First-principles data

PtAlO2 (P6_3/mmc) by r2SCAN -> unit cell volume 82.88 Å³, number of formula units Z 2
Rh2Fe3 (I4/mmm) by PET-OMat-S (machine-learned potential) -> unit cell volume (Z = 2) 131.9 Å³
β-mercury(II) sulfide by LDA -> cell volume V (Z = 4) 198.3 Å³
VMoN2 (P-3m1) by PBEsol -> unit cell volume 36.42 Å³, number of formula units Z 1
Cs14O3Te2 (R-3m) by r²SCAN+rVV10 -> unit cell volume (hexagonal axes) 3340 Å³, number of atoms in the cell 57, volume per atom 58.60 Å³
K3ZnF6 (P-1) by r2SCAN -> unit cell volume 163.0 Å³, number of formula units Z 1
Sr5Nb4O15 (P-3c1) by r²SCAN+rVV10 -> unit cell volume 632.2 Å³, number of atoms in the cell 48
CdI2-type hafnium(IV) selenide by rev-vdW-DF2 -> conventional cell volume (Z = 1) 75.75 Å³
Na2Ti2Sb2O (I4/mmm) by r²SCAN+D3 -> cell volume V (14 atoms) 279.3 Å³, volume per atom 19.95 Å³
A15 V3Au by PBEsol -> volume of the unit cell 111.1 Å³, number of atoms in the cell 8, volume per atom 13.89 Å³
1T-hafnium(IV) sulfide by rev-vdW-DF2 -> cell volume V (3 atoms) 65.82 Å³
CaCoIn (Pnma) by r2SCAN (remark: doubtful: a missing or small moment may come from starting with too little spin, or none) -> unit-cell volume 247.8 Å³, number of formula units Z 4, volume per atom 20.65 Å³
ThCr2Si2-type PrCo2P2 by r2SCAN -> unit cell volume 154.2 Å³, number of atoms in the cell 10, volume per atom 15.42 Å³
Cs2NaBiCl6 (Fm-3m) by r²SCAN+rVV10 -> unit cell volume 1248 Å³, number of formula units Z 4
SrCaAg (P-1) by PET-OMat-S (machine-learned potential) -> unit cell volume 213.4 Å³, number of atoms in the cell 6
TlSb4F13 (I-4) by r2SCAN -> unit-cell volume (Z = 2) 599.8 Å³